DFT results

| crystal | space group | case | theory | remark | result |
|---|---|---|---|---|---|
| SrZnGa | C2/m | - | DFT-r2SCAN | - | N(E_F) 0.48 per eV per atom |
| magnesium gallate | P4_122 | interstitial oxygen (O_{i}) | r²SCAN with HSE06 band edges | further charges may be stable | emission bandwidth at 300 K for electron capture by a center of charge +1 0.82 eV |
| amorphous Hf0.9La0.1O1.67N0.19 on GaN | - | - | r²SCAN with hybrid band edges | a learned potential made the glass; this method failed a lab check: barrier for electrons | ΔE_c (insulator relative to the semiconductor) 1.559 eV |
| cristobalite-type germania | P4_12_12 | substitutional aluminum impurity at the germanium site (Al_{Ge}) | r²SCAN with HSE06 band edges | further charges may be stable | unpaired electron count at charge 0 1; unpaired electron count at charge -1 0.00 |
| Sn5O(PO4)6 | R-3 | - | DFT-HSE06 | - | theoretical VBM–CBM gap 4.71 eV |
| TlV2(P2O7)2 | P-1 | - | r²SCAN+U | - | net magnetization 0.14 μB/atom |
| Ti4Fe | I4/m | - | DFT-PBEsol | - | mean atomic volume 14.8 A^3/atom |
| AgBi2Se3Cl | P21/m | Cl vacancy | r²SCAN+rVV10 with HSE06 band edges | - | trap level E_t − E_v (+1/0) 1.10 eV; trap depth E_c − E_t (+1/0) 0.00 eV |
| Ba2Pd2Ga3 | C2/m | - | DFT-r2SCAN | - | color coordinate L* 77; a* (CIELAB colour) -3; b* value 4; C* 5 |
| AlSiP | P3m1 | - | DFT-r2SCAN | - | ΔH_f -0.44 eV atom⁻¹ |
| CaGd2O4 | Pnma | - | DFT-r2SCAN | - | maximum phonon frequency 623 cm^-1; first moment of the normalized phonon density of states 273 cm^-1; Debye temperature θ_D from the average phonon frequency 523 K; width of the largest phonon bandgap 23 cm^-1; vibrational zero-point energy 50.7 meV/atom; specific heat at constant volume at 298 K 0.353 J/g·K |
| BPO4(100) [I-4]/InGaSb2(100) [P-4m2] [zincblende (110)] heterojunction | - | - | r²SCAN+rVV10 with HSE06 band edges | - | ΔE_v (film relative to the substrate) -5.16 eV; ΔE_c (film relative to the substrate) 4.36 eV |
| Ca5Sn2P6 | Pbam | - | DFT-r2SCAN | - | energy above the convex hull 14 meV/atom; atomisation energy per atom 3.87 eV atom⁻¹; ρ 3.34 g/cm^3; ΔH_f (incl. SOC) -1.004 eV atom⁻¹ |
| AuAsO4 | I-4 | - | DFT-r2SCAN | signs depend on the cell's orientation | ionic part of the EO coefficient r51 1.07 pm/V; ionic part of the EO coefficient r41 0.06 pm/V; ionic part of the EO coefficient r13 0.85 pm/V; ionic part of the EO coefficient r63 0.37 pm/V |
| CuAlI2Cl2 | C2 | - | DFT-HSE06 | - | theoretical VBM–CBM gap 4.14 eV |
| rocksalt silver bromide | Fm-3m | p-type carriers | r²SCAN with spin–orbit coupling | The undoped crystal's own electrons and holes change the coefficient by 10 μV/K or more up to 10¹⁸ per cm³ at 900 K, and the second set's often at heavier doping and lower temperature too. Those values hang on the gap, and on giving electrons and holes the same relaxation time. r2SCAN usually makes a gap too narrow. HSE06 gives these bands a gap of 1.92 eV | Seebeck coefficient α for a doping density of 1e+18/cm³ at 900 K 820 μV K⁻¹; Seebeck coefficient α for a doping density of 1e+19/cm³ at 900 K 633 μV K⁻¹; Seebeck coefficient α for a doping density of 1e+20/cm³ at 900 K 436 μV K⁻¹; Seebeck coefficient α for a doping density of 1e+21/cm³ at 900 K 242 μV K⁻¹ |